Computed values

When p-type conduction in GaSe2 (P-1) is calculated with HSE06 with spin–orbit coupling, the Seebeck coefficient at 300 K (doping 1e+18 per cm³) is 664 μV/K, the Seebeck coefficient at 300 K (doping 1e+19 per cm³) is 466 μV/K, the Seebeck coefficient at 300 K (doping 1e+20 per cm³) is 271 μV/K and the Seebeck coefficient at 300 K (doping 1e+21 per cm³) is 94 μV/K. When n-type conduction in NH4VO2(SO4)·3H2O (P21) is calculated with r²SCAN with spin–orbit coupling (remark: The electrons are so heavy that they may hop rather than move in bands, which the calculation assumes), the Seebeck coefficient at 300 K (doping 1e+18 per cm³) is -753 μV/K, the Seebeck coefficient at 300 K (doping 1e+19 per cm³) is -554 μV/K, the Seebeck coefficient at 300 K (doping 1e+20 per cm³) is -356 μV/K and the Seebeck coefficient at 300 K (doping 1e+21 per cm³) is -160 μV/K. We ran HSE06 with spin–orbit coupling on n-type conduction in black phosphorus (Cmce) and found that its Seebeck coefficient at 300 K (doping 1e+18 per cm³) is -340 μV/K, its Seebeck coefficient at 300 K (doping 1e+19 per cm³) is -164 μV/K, its Seebeck coefficient at 300 K (doping 1e+20 per cm³) is -94 μV/K and its Seebeck coefficient at 300 K (doping 1e+21 per cm³) is -41 μV/K. We ran HSE06 with spin–orbit coupling on electrons in BiF3 (Pnma) and found that its Seebeck coefficient at 300 K (doping 1e+18 per cm³) is -689 μV/K, its Seebeck coefficient at 300 K (doping 1e+19 per cm³) is -491 μV/K, its Seebeck coefficient at 300 K (doping 1e+20 per cm³) is -295 μV/K and its Seebeck coefficient at 300 K (doping 1e+21 per cm³) is -118 μV/K.